tetragonal Ta5Ru3 [No. 123], (110) surface, film 6.7 angstroms in thickness; PBEsol; E_surf 2.66 J m⁻²
orthorhombic La2Rh4Pb3 [No. 64], (101) surface; r2SCAN+rVV10; E_surf 1.11 J m⁻²
Ho2Al [Pnma], (001) surface, ending in Ho over Al; r²SCAN; E_surf 1.31 J m⁻²
orthorhombic ZnAlSbTe [No. 25], (010) surface, another cut of the same face; r²SCAN; E_surf 0.55 J m⁻²
triclinic CdGe2O5 [No. 2], (110) surface; r²SCAN; E_surf 0.74 J m⁻²
hexagonal MgTi4GeN4 [No. 194], (10-13) surface; r²SCAN; E_surf 2.00 J m⁻²
Al3BS6 [Pc], (010) surface; r²SCAN; E_surf 0.59 J m⁻²
MgBe4S5 [P21], (10-3) surface; r2SCAN+rVV10; E_surf 0.73 J m⁻²
Ba8Pt3P [R-3m], (0001) surface, ending in 4 Ba over Pt3P; r2SCAN+rVV10; E_surf 0.29 J m⁻²
rhombohedral Zn2TeSe [No. 160], (11-20) surface; r2SCAN+rVV10; E_surf 0.43 J m⁻²
monoclinic Ca6Cu2Sn7 [No. 12], (100) surface, terminated by Ca over Sn; r²SCAN; E_surf 0.77 J m⁻²
VWAsP [Pmn21], (010) surface, 11.4 Å film; HSE06 (remark: doubtful: it includes the strain energy of another functional's geometry); E_surf 2.19 J m⁻²